| Formula | Space group | System | Theory | Remark | Result |
|---|---|---|---|---|---|
| B-Nb2O5 | C2/c | interstitial H | r2SCAN with HSE06 band edges | further charges may be stable | zero-phonon transition energy for hole capture by the q = 0 defect 3.62 eV; relaxation energy E_rel (hole capture, initial charge 0) 0.60 eV; mean energy of the phonons coupled to hole capture by a centre of charge 0 92 meV; lower bound on the electron–phonon coupling strength (Huang–Rhys S) for hole capture at defect charge 0 6.5; classical NMP hole-capture barrier (initial charge state 0) 3.81 eV; PL peak position for radiative hole capture by the 0 charge state 3.02 eV |
| hexagonal lanthanum oxide | P-3m1 | native La interstitial | r2SCAN with HSE06 band edges | further charges may be stable | zero-phonon transition energy for hole capture by the q = +2 defect 3.96 eV; mean energy of the phonons coupled to hole capture by a centre of charge +2 54 meV |
| monoclinic MgO4Te | P2/c | O vacancy, Wyckoff site 4g, x = 0.24, y = 0.12, z = 0.59 | r2SCAN with HSE06 band edges | further charges may be stable | ZPL position for electron capture by a center of charge +1 2.21 eV; reorganisation energy λ for electron capture by a centre of charge +1 1.15 eV; ⟨ħω⟩ (e⁻ capture, initial q = +1) 60 meV; S (Huang–Rhys, lower bound) for e⁻ capture at q = +1 19.3; classical NMP barrier (e⁻ capture, initial charge state +1) 0.25 eV; Eem (radiative e⁻ capture, initial charge +1) 1.06 eV |
| rhombohedral magnesium orthotellurate (Mg3TeO6) | R-3 | native O interstitial | r2SCAN with HSE06 band edges | - | zero-phonon transition energy for hole capture by the q = -2 defect 3.01 eV; relaxation energy E_rel (hole capture, initial charge -2) 1.25 eV; mean energy of the phonons coupled to hole capture by a centre of charge -2 42 meV; lower bound on the electron–phonon coupling strength (Huang–Rhys S) for hole capture at defect charge -2 30.0; classical NMP hole-capture barrier (initial charge state -2) 0.62 eV; PL peak position for radiative hole capture by the -2 charge state 1.76 eV |
| monoclinic LaSb3Te6 | P21/m | native Te interstitial | r2SCAN+rVV10 with HSE06 band edges | - | ZPL position for electron capture by a center of charge +2 0.54 eV; reorganisation energy λ for electron capture by a centre of charge +2 0.42 eV |
| SrAs2O6 | P-31m | interstitial O | r2SCAN with HSE06 band edges | - | ZPL position for electron capture by a center of charge +1 3.86 eV; reorganisation energy λ for electron capture by a centre of charge +1 1.51 eV; Eem (radiative e⁻ capture, initial charge +1) 2.35 eV; emission linewidth at room temperature for electron capture by the +1 charge state 0.84 eV |
| monoclinic BiPSr2Zn | P21/m | O-for-P substitution | r2SCAN+rVV10 with HSE06 band edges | - | ZPL position for electron capture by a center of charge +1 0.42 eV; reorganisation energy λ for electron capture by a centre of charge +1 0.26 eV; ⟨ħω⟩ (e⁻ capture, initial q = +1) 9 meV; S (Huang–Rhys, lower bound) for e⁻ capture at q = +1 30.0; classical NMP barrier (e⁻ capture, initial charge state +1) 0.03 eV |
| monoclinic Al4O8Ti | C2/m | Al-on-Ti antisite | r2SCAN with HSE06 band edges | further charges may be stable | ZPL position for electron capture by a center of charge 0 2.41 eV; reorganisation energy λ for electron capture by a centre of charge 0 1.33 eV; ⟨ħω⟩ (e⁻ capture, initial q = 0) 74 meV; S (Huang–Rhys, lower bound) for e⁻ capture at q = 0 17.9; classical NMP barrier (e⁻ capture, initial charge state 0) 0.22 eV; Eem (radiative e⁻ capture, initial charge 0) 1.08 eV |
| tetragonal AgAlMg2Se4 | I-42m | Sc-for-Mg substitution | r2SCAN+rVV10 with HSE06 band edges | further charges may be stable | zero-phonon transition energy for hole capture by the q = 0 defect 2.19 eV; relaxation energy E_rel (hole capture, initial charge 0) 0.28 eV; mean energy of the phonons coupled to hole capture by a centre of charge 0 33 meV; lower bound on the electron–phonon coupling strength (Huang–Rhys S) for hole capture at defect charge 0 8.4; classical NMP hole-capture barrier (initial charge state 0) 3.22 eV; PL peak position for radiative hole capture by the 0 charge state 1.90 eV |
| Ag2Ta4O11 | R-3c | Ta on Ag's site | r2SCAN with HSE06 band edges | further charges may be stable | zero-phonon transition energy for hole capture by the q = +3 defect 3.43 eV; relaxation energy E_rel (hole capture, initial charge +3) 0.94 eV; mean energy of the phonons coupled to hole capture by a centre of charge +3 69 meV; lower bound on the electron–phonon coupling strength (Huang–Rhys S) for hole capture at defect charge +3 13.7; classical NMP hole-capture barrier (initial charge state +3) 1.64 eV; PL peak position for radiative hole capture by the +3 charge state 2.49 eV |
| monoclinic lanthanum zinc titanate (La2ZnTiO6) | P21/c | Nb-for-Ti substitution | r2SCAN with HSE06 band edges | further charges may be stable | zero-phonon transition energy for hole capture by the q = 0 defect 3.86 eV; relaxation energy E_rel (hole capture, initial charge 0) 0.91 eV; mean energy of the phonons coupled to hole capture by a centre of charge 0 71 meV; lower bound on the electron–phonon coupling strength (Huang–Rhys S) for hole capture at defect charge 0 12.9; PL peak position for radiative hole capture by the 0 charge state 2.95 eV |
| monoclinic FNaO4PY | C2/m | S-for-F substitution | r2SCAN with HSE06 band edges | further charges may be stable | ZPL position for electron capture by a center of charge 0 4.20 eV; reorganisation energy λ for electron capture by a centre of charge 0 1.41 eV; ⟨ħω⟩ (e⁻ capture, initial q = 0) 59 meV; S (Huang–Rhys, lower bound) for e⁻ capture at q = 0 23.8; classical NMP barrier (e⁻ capture, initial charge state 0) 1.38 eV; Eem (radiative e⁻ capture, initial charge 0) 2.79 eV |
| monoclinic Bi2O6Te | P21/c | Sb-for-Te substitution | r2SCAN with HSE06 band edges | further charges may be stable | ZPL position for electron capture by a center of charge 0 3.72 eV; reorganisation energy λ for electron capture by a centre of charge 0 1.23 eV; ⟨ħω⟩ (e⁻ capture, initial q = 0) 46 meV; S (Huang–Rhys, lower bound) for e⁻ capture at q = 0 26.9; classical NMP barrier (e⁻ capture, initial charge state 0) 1.25 eV; Eem (radiative e⁻ capture, initial charge 0) 2.49 eV |
| B-type dysprosium oxide | - | C-for-O substitution, 2a (0, 0, 0) | r2SCAN with HSE06 band edges | - | zero-phonon transition energy for hole capture by the q = -1 defect 2.90 eV; relaxation energy E_rel (hole capture, initial charge -1) 0.90 eV; mean energy of the phonons coupled to hole capture by a centre of charge -1 45 meV; lower bound on the electron–phonon coupling strength (Huang–Rhys S) for hole capture at defect charge -1 20.2; classical NMP hole-capture barrier (initial charge state -1) 1.11 eV; PL peak position for radiative hole capture by the -1 charge state 2.00 eV |
| zinc-blende silicon carbide | - | Ni-for-Si substitution | r2SCAN with HSE06 band edges | - | ZPL position for electron capture by a center of charge +1 1.32 eV; reorganisation energy λ for electron capture by a centre of charge +1 0.27 eV; ⟨ħω⟩ (e⁻ capture, initial q = +1) 78 meV; S (Huang–Rhys, lower bound) for e⁻ capture at q = +1 3.4; classical NMP barrier (e⁻ capture, initial charge state +1) 1.03 eV; Eem (radiative e⁻ capture, initial charge +1) 1.05 eV |
| BaAuSF | Cmme | F on S's site | r2SCAN with HSE06 band edges | - | zero-phonon transition energy for hole capture by the q = -3 defect 1.79 eV; relaxation energy E_rel (hole capture, initial charge -3) 0.79 eV; PL peak position for radiative hole capture by the -3 charge state 1.00 eV; PL FWHM (300 K, hole capture, initial charge -3) 0.48 eV |
| rhombohedral tricalcium tungstate (Ca3WO6) | R-3 | La-for-Ca substitution | r2SCAN with HSE06 band edges | further charges may be stable | zero-phonon transition energy for hole capture by the q = 0 defect 3.75 eV; relaxation energy E_rel (hole capture, initial charge 0) 0.91 eV; mean energy of the phonons coupled to hole capture by a centre of charge 0 81 meV; lower bound on the electron–phonon coupling strength (Huang–Rhys S) for hole capture at defect charge 0 11.3; classical NMP hole-capture barrier (initial charge state 0) 2.23 eV; PL peak position for radiative hole capture by the 0 charge state 2.84 eV |
| Na4AgF5 | Immm | interstitial H | r2SCAN with HSE06 band edges | - | zero-phonon transition energy for hole capture by the q = -1 defect 2.11 eV |
| luzonite-type Ga3InN4 | - | Ce-for-In substitution | r2SCAN with HSE06 band edges | further charges may be stable | zero-phonon transition energy for hole capture by the q = 0 defect 1.54 eV; relaxation energy E_rel (hole capture, initial charge 0) 0.33 eV; mean energy of the phonons coupled to hole capture by a centre of charge 0 74 meV; lower bound on the electron–phonon coupling strength (Huang–Rhys S) for hole capture at defect charge 0 4.5; classical NMP hole-capture barrier (initial charge state 0) 1.08 eV; PL peak position for radiative hole capture by the 0 charge state 1.20 eV |
| titanite-type AlCaFO4Si | - | O vacancy, on the 8f position with (x, y, z) = (0.2, 0.43, 0.91) | r2SCAN with HSE06 band edges | further charges may be stable | ZPL position for electron capture by a center of charge +1 3.71 eV; reorganisation energy λ for electron capture by a centre of charge +1 1.67 eV; ⟨ħω⟩ (e⁻ capture, initial q = +1) 70 meV; S (Huang–Rhys, lower bound) for e⁻ capture at q = +1 23.9; classical NMP barrier (e⁻ capture, initial charge state +1) 0.62 eV; Eem (radiative e⁻ capture, initial charge +1) 2.04 eV |
| rhombohedral KLaTe2 | R-3m | Mg-for-La substitution | r2SCAN+rVV10 with HSE06 band edges | - | ZPL position for electron capture by a center of charge 0 1.65 eV; reorganisation energy λ for electron capture by a centre of charge 0 0.74 eV; ⟨ħω⟩ (e⁻ capture, initial q = 0) 14 meV; S (Huang–Rhys, lower bound) for e⁻ capture at q = 0 54.5; classical NMP barrier (e⁻ capture, initial charge state 0) 0.28 eV; Eem (radiative e⁻ capture, initial charge 0) 0.92 eV |
| monoclinic ClH2O6RbSe2Zn | P2/c | O vacancy, Wyckoff site 4g, x = 0.03, y = 0.22, z = 0.93 | r2SCAN with HSE06 band edges | further charges may be stable | ZPL position for electron capture by a center of charge +1 3.74 eV; reorganisation energy λ for electron capture by a centre of charge +1 1.43 eV; ⟨ħω⟩ (e⁻ capture, initial q = +1) 81 meV; classical NMP barrier (e⁻ capture, initial charge state +1) 0.94 eV; Eem (radiative e⁻ capture, initial charge +1) 2.32 eV; emission linewidth at room temperature for electron capture by the +1 charge state 0.84 eV |